Simulation summary

CsTaH2Cl8 (P-1)
functional: DFT-r2SCAN
bandgap (r2SCAN, SOC not included): 3.11 eV